Simulation summary

MoCr₂O₈ (Cmm2) | HSE06 | maximum absolute local magnetic moment on Cr (atomic-sphere integration): 0.81 μB | maximum absolute local magnetic moment on O (atomic-sphere integration): 0.17 μB
Mg14HfAl (Amm2) | r2SCAN | interband contribution to ε2 at 0.5 eV: 165 | interband contribution to ε2 at 0.75 eV: 107 | interband contribution to ε2 at 1 eV: 64 | interband contribution to ε2 at 1.25 eV: 47 | interband contribution to ε2 at 1.5 eV: 33 | interband contribution to ε2 at 2 eV: 17